1. Ba$_{2}$Ag$_{2}$CoO$_{2}$Se$_{2}$ (space group I4/mmm): SevenNet-0 (machine-learned potential) unit cell volume (18 atoms) 371.1 Å³
2. PbLaAlO4 (space group I4mm): GGA-PBEsol unit cell volume (14 atoms) 178.8 Å³
3. Hf$_{4}$C$_{3}$N (space group Pm$\bar{3}$m): r²SCAN unit cell volume (8 atoms) 97.49 Å³
4. La$_{4}$N$_{3}$F (space group R$\bar{3}$m): r²SCAN unit cell volume (hexagonal axes, 24 atoms) 442.6 Å³
5. SrNa$_{6}$F$_{8}$ (space group R$\bar{3}$): GGA-PBEsol unit cell volume (hexagonal axes) 629.4 Å³, number of atoms in the cell 45
6. PbFCl (space group P6$_{3}$/mmc): PET-MAD-S 1.6 (machine-learned potential) unit cell volume 127.5 Å³, number of atoms in the cell 6, volume per atom 21.25 Å³
7. NbTiSiGe (space group Pmmm): GGA-PBE unit cell volume (Z = 2) 127.8 Å³
8. K$_{2}$Li$_{2}$TiSe$_{4}$ (space group P2/c): r²SCAN unit cell volume (18 atoms) 473.6 Å³